First-principles data

r2SCAN+rVV10 gives Sc$_{6}$O$_{5}$ [C2/m] an elongation of the equilibrium shape of 1.02, a flatness of the equilibrium shape of 1.001, a share of the equilibrium shape on its main form of face of 43 %, a mean surface energy of the equilibrium shape of 1.37 J/m², a formation energy of a 5 nm particle of -2.779 eV per atom and a sphericity of the equilibrium shape of 0.89.
r2SCAN predicts that Zr3Ta6PbSnC7 [P-3m1] has an elongation of the equilibrium shape of 1, a flatness of the equilibrium shape of 22.47, a share of the equilibrium shape on its main form of face of 92 %, a mean surface energy of the equilibrium shape of 0.29 J/m² and a sphericity of the equilibrium shape of 0.28.
r2SCAN predicts that Zr5In2C3 [R-3m] has an elongation of the equilibrium shape of 1, a flatness of the equilibrium shape of 1.01, a share of the equilibrium shape on its main form of face of 36 %, a mean surface energy of the equilibrium shape of 1.844 J/m², a formation energy of a 5 nm particle of -0.620 eV per atom and a sphericity of the equilibrium shape of 0.91.